First-principles data

Li2VSiO5 (P4/nmm)
functional: r2SCAN+U
heat capacity at constant volume (50 K): 15.3 J/(mol K)
heat capacity at constant volume (100 K): 52.2 J/(mol K)
heat capacity at constant volume (200 K): 115.2 J/(mol K)
heat capacity at constant volume (298 K): 153.0 J/(mol K)
heat capacity at constant volume (600 K): 198.9 J/(mol K)
heat capacity at constant volume (1000 K): 214.2 J/(mol K)

Cs6CaS4 (P63mc)
functional: r2SCAN+rVV10
heat capacity at constant volume (50 K): 155 J/(mol K)
heat capacity at constant volume (100 K): 221 J/(mol K)
heat capacity at constant volume (200 K): 257 J/(mol K)
heat capacity at constant volume (298 K): 266 J/(mol K)
heat capacity at constant volume (600 K): 273 J/(mol K)
heat capacity at constant volume (1000 K): 274 J/(mol K)